r²SCAN+rVV10 predicts that Cs8Sb2S (Immm) has an electrons per atom (filled shells, Cs 5p) of 6.0, a band centre from the valence band top (filled shells, Cs 5p) of -10.03 eV, an electrons per atom (filled shells, Sb 5s) of 1.8, a band centre from the valence band top (filled shells, Sb 5s) of -7.16 eV, an electrons per atom (filled shells, Sb 5p) of 4.8 and a band centre from the valence band top (filled shells, Sb 5p) of -0.40 eV. r²SCAN gives CrMnRuGe (F-43m) an electrons per atom (filled shells, Ge 4s) of 1.4, a band centre from the Fermi level (filled shells, Ge 4s) of -9.90 eV, an electrons per atom (filled shells, Ge 4p) of 3.1 and a band centre from the Fermi level (filled shells, Ge 4p) of -4.36 eV. r²SCAN gives La3Ga2Ge3 (Cmcm) an electrons per atom (filled shells, Ga 4p) of 1.9, a band centre from the Fermi level (filled shells, Ga 4p) of -2.68 eV, an electrons per atom (filled shells, Ge 4s) of 1.3, a band centre from the Fermi level (filled shells, Ge 4s) of -8.24 eV, an electrons per atom (filled shells, Ge 4p) of 2.7 and a band centre from the Fermi level (filled shells, Ge 4p) of -2.61 eV. r²SCAN+rVV10 gives Y6CoCl10 (P-1) an electrons per atom (filled shells, Y 4d) of 1.8, a band centre from the valence band top (filled shells, Y 4d) of -3.04 eV, an electrons per atom (filled shells, Co 3d) of 7.8, a band centre from the valence band top (filled shells, Co 3d) of -1.90 eV, an electrons per atom (filled shells, Cl 3p) of 5.4 and a band centre from the valence band top (filled shells, Cl 3p) of -5.76 eV. r²SCAN predicts that NbNiIn (I4mm) has an electrons per atom (filled shells, Nb 4d) of 4.3, a band centre from the Fermi level (filled shells, Nb 4d) of -2.09 eV, an electrons per atom (filled shells, Ni 3d) of 8.8, a band centre from the Fermi level (filled shells, Ni 3d) of -1.98 eV, an electrons per atom (filled shells, In 5s) of 1.0 and a band centre from the Fermi level (filled shells, In 5s) of -6.52 eV. r²SCAN+U gives Ni3Sb(PO4)4 (Pm) an electrons per atom (filled shells, P 3p) of 1.1, a band centre from the Fermi level (filled shells, P 3p) of -5.93 eV, an electrons per atom (filled shells, O 2p) of 5.0 and a band centre from the Fermi level (filled shells, O 2p) of -3.93 eV. r²SCAN+U gives Sr2La2CoW2O12 (R-3m) an electrons per atom (filled shells, La 5d) of 1.1, a band centre from the valence band top (filled shells, La 5d) of -3.90 eV, an electrons per atom (filled shells, La 4f) of 0.2, a band centre from the valence band top (filled shells, La 4f) of -2.77 eV, an electrons per atom (filled shells, Co 3d) of 7.1 and a band centre from the valence band top (filled shells, Co 3d) of -2.60 eV. r²SCAN gives Hf3Ni12Ga (P4/mmm) an electrons per atom (filled shells, Hf 5d) of 3.3, a band centre from the Fermi level (filled shells, Hf 5d) of -3.30 eV, an electrons per atom (filled shells, Ni 3d) of 8.9, a band centre from the Fermi level (filled shells, Ni 3d) of -2.04 eV, an electrons per atom (filled shells, Ga 4s) of 1.3 and a band centre from the Fermi level (filled shells, Ga 4s) of -7.46 eV. r²SCAN gives TaFeRhGa (F-43m) an electrons per atom (filled shells, Ga 4s) of 1.1, a band centre from the Fermi level (filled shells, Ga 4s) of -7.83 eV, an electrons per atom (filled shells, Ga 4p) of 2.6 and a band centre from the Fermi level (filled shells, Ga 4p) of -3.85 eV. r²SCAN+rVV10 gives SrYTe2 (R-3m) an electrons per atom (filled shells, Y 4d) of 2.2, an electrons per atom (filled shells, Te 5s) of 1.7, a band centre from the Fermi level (filled shells, Te 5s) of -12.57 eV, an electrons per atom (filled shells, Te 5p) of 4.9 and a band centre from the Fermi level (filled shells, Te 5p) of -4.21 eV. r²SCAN predicts that CePt2In2 (P2_1/m) has an electrons per atom (filled shells, In 5s) of 1.1, a band centre from the Fermi level (filled shells, In 5s) of -6.05 eV, an electrons per atom (filled shells, In 5p) of 2.0 and a band centre from the Fermi level (filled shells, In 5p) of -3.27 eV. r²SCAN gives Fe2Rh6Ir (C2/m) an electrons per atom (filled shells, Fe 3d) of 6.5, a band centre from the Fermi level (filled shells, Fe 3d) of -3.35 eV, an electrons per atom (filled shells, Rh 4d) of 8.2, a band centre from the Fermi level (filled shells, Rh 4d) of -2.99 eV, an electrons per atom (filled shells, Ir 5d) of 7.8 and a band centre from the Fermi level (filled shells, Ir 5d) of -3.63 eV. r²SCAN gives Mg4Pd2GeSi (P-6m2) an electrons per atom (filled shells, Pd 4d) of 9.4, a band centre from the Fermi level (filled shells, Pd 4d) of -4.40 eV, an electrons per atom (filled shells, Ge 4s) of 1.6, a band centre from the Fermi level (filled shells, Ge 4s) of -9.29 eV, an electrons per atom (filled shells, Ge 4p) of 3.7 and a band centre from the Fermi level (filled shells, Ge 4p) of -3.58 eV. r²SCAN predicts that Nb2W5 (R-3m) has an electrons per atom (filled shells, Nb 4d) of 4.3, a band centre from the Fermi level (filled shells, Nb 4d) of -2.45 eV, an electrons per atom (filled shells, W 5d) of 4.9 and a band centre from the Fermi level (filled shells, W 5d) of -2.58 eV. r²SCAN predicts that Sr2CeTcO6 (P2_1/c) has an electrons per atom (filled shells, O 2p) of 4.9 and a band centre from the valence band top (filled shells, O 2p) of -3.42 eV. r²SCAN gives double perovskite NaPr2IrO6 an electrons per atom (filled shells, Pr 5d) of 1.2, a band centre from the valence band top (filled shells, Pr 5d) of -3.86 eV, an electrons per atom (filled shells, Ir 5d) of 6.3, a band centre from the valence band top (filled shells, Ir 5d) of -4.56 eV, an electrons per atom (filled shells, O 2p) of 4.9 and a band centre from the valence band top (filled shells, O 2p) of -3.43 eV. r²SCAN gives Pd3Au3InAl2 (P-62m) an electrons per atom (filled shells, Pd 4d) of 9.4, a band centre from the Fermi level (filled shells, Pd 4d) of -2.93 eV, an electrons per atom (filled shells, Au 5d) of 9.6, a band centre from the Fermi level (filled shells, Au 5d) of -5.23 eV, an electrons per atom (filled shells, In 5s) of 1.2 and a band centre from the Fermi level (filled shells, In 5s) of -6.49 eV. r²SCAN gives Sc3Fe2Co7 (R-3m) an electrons per atom (filled shells, Sc 3d) of 1.9, a band centre from the Fermi level (filled shells, Sc 3d) of -2.28 eV, an electrons per atom (filled shells, Fe 3d) of 6.7, a band centre from the Fermi level (filled shells, Fe 3d) of -3.04 eV, an electrons per atom (filled shells, Co 3d) of 7.8 and a band centre from the Fermi level (filled shells, Co 3d) of -2.66 eV. r²SCAN+rVV10 gives Pb3HgI6Br2 (C2/m) an electrons per atom (filled shells, Pb 6s) of 2.0, a band centre from the valence band top (filled shells, Pb 6s) of -6.88 eV, an electrons per atom (filled shells, Pb 6p) of 1.5, an electrons per atom (filled shells, Hg 5d) of 10, a band centre from the valence band top (filled shells, Hg 5d) of -6.09 eV and an electrons per atom (filled shells, I 5p) of 5.3. r²SCAN gives Th2Zn17-type Sm2Zn17 an electrons per atom (filled shells, Sm 5d) of 3.3, a band centre from the Fermi level (filled shells, Sm 5d) of -2.10 eV, an electrons per atom (filled shells, Zn 3d) of 10 and a band centre from the Fermi level (filled shells, Zn 3d) of -7.74 eV. r²SCAN+rVV10 predicts that Ba2PbAsP (P2_1/m) has an electrons per atom (filled shells, Ba 5p) of 6.0, a band centre from the valence band top (filled shells, Ba 5p) of -13.55 eV, an electrons per atom (filled shells, Pb 6s) of 1.8, a band centre from the valence band top (filled shells, Pb 6s) of -8.21 eV, an electrons per atom (filled shells, Pb 6p) of 2.3 and an electrons per atom (filled shells, As 4s) of 1.8. r²SCAN predicts that Ti4InSiN2 (P-6m2) has an electrons per atom (filled shells, Ti 3d) of 2.8, a band centre from the Fermi level (filled shells, Ti 3d) of -2.76 eV, an electrons per atom (filled shells, In 5s) of 1.1, a band centre from the Fermi level (filled shells, In 5s) of -6.03 eV, an electrons per atom (filled shells, In 5p) of 2.3 and a band centre from the Fermi level (filled shells, In 5p) of -3.40 eV. r²SCAN+rVV10 gives CsH2ICl8 (P-1) an electrons per atom (filled shells, Cs 5p) of 6.0, a band centre from the valence band top (filled shells, Cs 5p) of -5.96 eV, an electrons per atom (filled shells, H 1s) of 0.4, a band centre from the valence band top (filled shells, H 1s) of -4.91 eV, an electrons per atom (filled shells, I 5p) of 3.3 and an electrons per atom (filled shells, Cl 3p) of 5.4. r²SCAN predicts that Sc2TaIr5B2 (P4/mbm) has an electrons per atom (filled shells, B 2p) of 2.6 and a band centre from the Fermi level (filled shells, B 2p) of -5.35 eV. r²SCAN+rVV10 gives FrRbTe5 (Cm) an electrons per atom (filled shells, Rb 4p) of 6.0, a band centre from the valence band top (filled shells, Rb 4p) of -11.58 eV, an electrons per atom (filled shells, Te 5s) of 1.9, a band centre from the valence band top (filled shells, Te 5s) of -10.96 eV, an electrons per atom (filled shells, Te 5p) of 4.3 and a band centre from the valence band top (filled shells, Te 5p) of -2.45 eV. r²SCAN+U predicts that TlPuVO6 (C2) has an electrons per atom (filled shells, Pu 5f) of 4.8, a band centre from the valence band top (filled shells, Pu 5f) of -1.90 eV, an electrons per atom (filled shells, V 3d) of 2.9, a band centre from the valence band top (filled shells, V 3d) of -3.13 eV, an electrons per atom (filled shells, O 2p) of 4.5 and a band centre from the valence band top (filled shells, O 2p) of -2.47 eV. r²SCAN predicts that Ca2Ni4RhSb3 (P-4m2) has an electrons per atom (filled shells, Ni 3d) of 9.0, a band centre from the Fermi level (filled shells, Ni 3d) of -1.91 eV, an electrons per atom (filled shells, Rh 4d) of 8.5, a band centre from the Fermi level (filled shells, Rh 4d) of -2.29 eV, an electrons per atom (filled shells, Sb 5s) of 1.7 and a band centre from the Fermi level (filled shells, Sb 5s) of -10.25 eV. r²SCAN gives CaSc2Au4In (R-3m) an electrons per atom (filled shells, Sc 3d) of 1.9, a band centre from the Fermi level (filled shells, Sc 3d) of -2.34 eV, an electrons per atom (filled shells, Au 5d) of 9.7, a band centre from the Fermi level (filled shells, Au 5d) of -5.01 eV, an electrons per atom (filled shells, In 5s) of 1.3 and a band centre from the Fermi level (filled shells, In 5s) of -6.05 eV. r²SCAN predicts that Nb12NiIn3 (Pmmm) has an electrons per atom (filled shells, In 5p) of 2.3 and a band centre from the Fermi level (filled shells, In 5p) of -2.68 eV. r²SCAN gives SrLa5In4 (P4/mmm) an electrons per atom (filled shells, La 5d) of 2.2, a band centre from the Fermi level (filled shells, La 5d) of -1.48 eV, an electrons per atom (filled shells, La 4f) of 0.1, a band centre from the Fermi level (filled shells, La 4f) of -0.93 eV, an electrons per atom (filled shells, In 5s) of 1.2 and a band centre from the Fermi level (filled shells, In 5s) of -5.37 eV. r²SCAN+U gives Ta2VO6 (P-31m) an electrons per atom (filled shells, Ta 5d) of 2.3, a band centre from the valence band top (filled shells, Ta 5d) of -6.29 eV, an electrons per atom (filled shells, V 3d) of 3.4, a band centre from the valence band top (filled shells, V 3d) of -0.60 eV, an electrons per atom (filled shells, O 2p) of 4.9 and a band centre from the valence band top (filled shells, O 2p) of -4.93 eV. r²SCAN predicts that CsSbTeO6 (Imma) has an electrons per atom (filled shells, Cs 5p) of 6.0, a band centre from the valence band top (filled shells, Cs 5p) of -5.50 eV, an electrons per atom (filled shells, Sb 5s) of 0.6, a band centre from the valence band top (filled shells, Sb 5s) of -8.29 eV, an electrons per atom (filled shells, Sb 5p) of 1.1 and a band centre from the valence band top (filled shells, Sb 5p) of -4.91 eV.